Simulation summary

With rev-vdW-DF2, we obtain for GeTe$_2$ (space group P2$_1$/c) a magnetic moment per formula unit of 0.00 μB. Calculations on Nb$_3$S$_2$Se$_4$ (space group P3m1) with r2SCAN+rVV10 yield a total magnetic moment per formula unit of 2.5 μB. With r2SCAN+D3, we obtain for Ni2MnGa (space group Fm-3m) a total spin moment per formula unit of 4.69 μB. Calculations on Ge$_2$Te$_3$ (space group Cc) with r2SCAN+rVV10 yield a net magnetic moment per formula unit of 0.00 μB. Calculations on PBr4Cl (space group P-43m) with r2SCAN+rVV10 yield a net moment of 0.00 μB/formula unit. With PW91, we obtain for MnCoBi (space group Pnma) (remark: another spin order may be lower) a total magnetic moment of 4.35 μB/formula unit. Calculations on NbSSe$_3$V (space group P3m1) with r2SCAN+rVV10 (remark: another spin order may be lower) yield a total spin moment of 1.28 μB/formula unit. Calculations on Al$_2$PtTi (space group Fm$\bar{3}$m) with r2SCAN+D3(BJ)-ATM (remark: another spin order may be lower) yield a magnetic moment of 2.23 μB/formula unit. Calculations on Ta3Os5 (space group I4/mmm) with GGA-PBE yield a magnetic moment per formula unit of 0.00 μB. With r²SCAN, we obtain for Ge$_2$Pd$_5$ (space group C2/c) a net magnetic moment per formula unit of 0.00 μB. Calculations on CuGePS (space group R3m) with HSE yield a net magnetic moment of 0.00 μB per formula unit. With r2SCAN+rVV10, we obtain for Eu2H3I (space group P-3m1) (remark: the magnetic order is undecided) a net moment per formula unit of 14.00 μB.